A15 IrV3 by r2SCAN => energy above the ground-state hull 0.0 meV per atom, cohesion energy 5.85 eV/atom, electronic DOS g(EF) 0.45 per eV per atom, γ_band 4.20 mJ/(mol K²), calculated density 10.65 g/cm3, heat of formation with spin-orbit effects included -0.572 eV/atom